Calculated properties

| Formula | Symmetry | Case | Functional | Remark | Result |
|---|---|---|---|---|---|
| C₈H₁₂Cl₄N₄Sn | No. 14 | - | r2SCAN+rVV10 | - | mean Sn Bader volume 13.7 Å^3; mean C Bader volume 9.8 Å^3; mean N Bader volume 13.3 Å^3; mean H Bader volume 5.7 Å^3; mean Cl Bader volume 29.6 Å^3 |
| GaGeSb | No. 166 | - | r2SCAN+rVV10 | - | worst-axis resistivity scaling figure of merit ρ0 × λ 507 ×10⁻¹⁶ Ω m² |
| Ca2Ga2O5 | Ima2 | Hf substituting for Ga (4-fold site), 1 in 8 | DFT-r2SCAN | - | unit cell dimension a 14.93 angstrom; cell length b 5.572 angstrom; c lattice constant 5.390 angstrom; ⟨dNN⟩ (dopant site, 4-fold coordination) 1.953 angstrom; volume change per atom 3.182 % |
| hafnium gold arsenide (Hf₆AuAs₂) | No. 189 | (101̄0)-oriented surface, 6.4 Å film | DFT-PBEsol | - | density of states within about 0.2 eV of the Fermi energy 1.082 states/eV per atom |
| Ni₂SiO₄ | No. 227 | (100)-oriented surface, outermost layer a half-occupied layer of Ni₂O₄, subsurface Si, Ni₂O₄, Si, Ni₂O₄, Si, Ni₂O₄ and Si, from the bulk band edges | DFT-HSE06 | - | surface EA 3.2 eV |
| barium lanthanum rhodium oxide (Ba₂LaRhO₆) | No. 225 | - | DFT-r2SCAN | - | 5p orbital population per Ba atom (occupied states) 5.9; normalized first moment of the occupied Ba 5p projected density of states about EF -12.07 eV; 5d orbital population per La atom (occupied states) 1.4; normalized first moment of the occupied La 5d projected density of states about EF -3.14 eV; 4f orbital population per La atom (occupied states) 0.3; normalized first moment of the occupied La 4f projected density of states about EF -2.27 eV |
| yttrium telluride (YTe₃) | No. 63 | (010)-oriented surface | r2SCAN+rVV10 | - | electron work function 5.0 eV |
| Ga₃CuAs₂Te₂ | No. 115 | electron carriers | r2SCAN + spin-orbit coupling | The undoped crystal's own electrons and holes change the coefficient by 10 μV/K or more up to 10¹⁸ per cm³ at 600 K and up to 10¹⁹ at 900 K, and the second set's often at heavier doping and lower temperature too. Those values hang on the gap, and on giving electrons and holes the same relaxation time. r2SCAN usually makes a gap too narrow. HSE06 gives these bands a gap of 0.80 eV | maximum PF/τ at 300 K 6.8 ×10¹⁰ W/(m K² s); maximum PF/τ at 600 K 23 ×10¹⁰ W/(m K² s); maximum PF/τ at 900 K 48 ×10¹⁰ W/(m K² s) |
| cadmium zinc selenide (CdZn₃Se₄) | No. 115 | point defect Li_Zn, site 2f at 0.5 0.5 0.26, in the growth that favours it most | r2SCAN+rVV10 with HSE06 band edges | - | formation energy in the +1 charge state with the Fermi level at the valence band maximum 1.40 eV; formation energy in the 0 charge state with the Fermi level at the valence band maximum 1.01 eV; formation energy in the -1 charge state with the Fermi level at the valence band maximum 1.11 eV |
| BaCuF6 | P-1 | - | r2SCAN + spin-orbit coupling | - | magnetic anisotropy energy density 0.16 MJ/m³; magnetocrystalline anisotropy energy 0.11 meV per magnetic atom |
| Cr₂CeIO₈ | No. 65 | - | DFT-r2SCAN | - | Drude plasma energy ħΩ_p 1.70 eV; root-mean-square Fermi velocity 2.91 ×10⁵ m/s; resistivity–mean free path product (ρλ) 52.1 ×10⁻¹⁶ Ω m²; smallest intraband plasma frequency 0.41 eV; ħω_p (max) 2.11 eV; ρ × λ (best axis) 33.1 ×10⁻¹⁶ Ω m² |
| MnPd₄ intermetallic | No. 87 | (001)-oriented surface | DFT-r2SCAN | - | electron work function 4.7 eV |
| SrNiSn | P4/nmm | - | DFT-r2SCAN | - | worst-axis resistivity scaling figure of merit ρ0 × λ 41.5 ×10⁻¹⁶ Ω m² |
| silver gold tin sulfide (Ag₂AuSnS₄) | No. 121 | - | DFT-r2SCAN | - | λ at the reflectance dip 480 nm; reflectance at the dip minimum 16 % |
| Sc₆Sb₂As₃Te | No. 12 | - | DFT-r2SCAN | - | worst-axis resistivity scaling figure of merit ρ0 × λ 39.2 ×10⁻¹⁶ Ω m² |
| rubidium palladium selenide (Rb₂Pd₃Se₄) | No. 70 | point defect Sr_Rb | r2SCAN+rVV10 with HSE06 band edges | further charges may be stable | number of unpaired electrons in the +1 charge state 0.00; number of unpaired electrons in the 0 charge state 1 |
| sodium lanthanum protactinium nitride (NaLa₂PaN₄) | No. 42 | - | DFT-r2SCAN | - | DOS effective mass md* of the conduction band 1.5 m₀; effective DOS Nc (T = 300 K) 4.7e+19 cm^-3; energy offset of the second conduction band from the first 1.53 eV; effective hole mass 1.3 m₀; m*_DOS,h 3.3 m₀; effective density of states in the valence band at 300 K 1.5e+20 cm^-3 |
| cubic perovskite CaCsF₃ | No. 221 | - | DFT-HSE06 | - | calculated electronic band gap 9.2 eV |
| PtNiAl₂ intermetallic | No. 123 | P4/mmm order with 33% unlike pairs | PBEsol+DMFT | - | largest local d moment surviving at long times in the paramagnet 0.039 μ_B; maximum short-time (τ = 0) d-shell moment 0.930 μ_B; quasiparticle mass renormalisation 1.079 |
| 1L ZrSe₃ on a TaC(100) electrode | - | - | r2SCAN+rVV10 | the sheet didn't stay whole | unrelaxed W_sep 1.403 J m⁻²; interfacial separation d_int 2.877 angstrom; contact work function 3.632 eV; change in vacuum level upon adsorption of the 2D material 1.352 eV |
| indium tantalum oxide (InTa₇O₁₉) | No. 188 | - | DFT-r2SCAN | - | indium electric field gradient (Vzz) 4.20 ×10²¹ V/m²; asymmetry parameter of the electric field gradient at In 0.00; In quadrupolar coupling constant CQ (absolute value) 78.5 MHz; maximum indium nuclear quadrupole resonance (NQR) frequency 13.1 MHz |
| Ga₄HgAs₄S | No. 160 | at 300 K | DFT-r2SCAN | - | lattice thermal conductivity along the a axis 8.2 W/mK; LTC along the b-axis 8.2 W/mK; lattice thermal conductivity along the c axis 1.9 W/mK |
| InAsO3 | R3m | electrons | HSE06 + spin-orbit coupling | - | thermoelectric power (TEP) at 900 K with doping of 1e+18 per cubic centimetre -539 μV/K; thermoelectric power (TEP) at 900 K with doping of 1e+19 per cubic centimetre -342 μV/K; thermoelectric power (TEP) at 900 K with doping of 1e+20 per cubic centimetre -159 μV/K |
| C₄H₁₁Br₂N | No. 62 | - | r2SCAN+rVV10 | - | energy separation ΔE to the next valence band 0.00 eV |